monoclinic InGeS3 (space group C2/m), at 0.5 GPa by HSE06+D3(BJ) => calculated energy band gap 1.5 eV
monoclinic Cs2TlInI4 (space group P2/m) by DD-r2SCANH => calculated energy band gap 4.3 eV
trigonal GeBi2Sb2S7 (space group P-3m1) by evGW0@r2SCAN => calculated energy band gap 0.7 eV
tetragonal CdMn4S5 (space group I4/m) by HSE06 hybrid DFT => calculated energy band gap 2.5 eV
tetragonal Hf3Au4 (space group I4/mmm) by r2SCAN meta-GGA => calculated energy band gap 0.0 eV
Ag3GeP7 (space group P21/m) by r2SCAN meta-GGA => calculated energy band gap 0.4 eV
(10-10)-oriented trigonal In3Sb2 surface (space group P-3m1), d_slab = 17.0 Å by DFT-LDA => calculated energy band gap 0.0 eV
orthorhombic BiNS2F6 (space group Cmmm) by r2SCAN+D3(BJ) => calculated energy band gap 2.1 eV
tetragonal PtCu15Au4 (space group P4/mmm) by r2SCAN meta-GGA => calculated energy band gap 0.0 eV
triclinic Tl2In2ZrTe4 (space group P-1) by SCAN0 => calculated energy band gap 1.2 eV
monoclinic BeHgS2 (space group Cm) by DFT (PBEsol) => calculated energy band gap 1.1 eV
trigonal NaLiZrF6 (space group P312) by DFT-LDA => calculated energy band gap 6.9 eV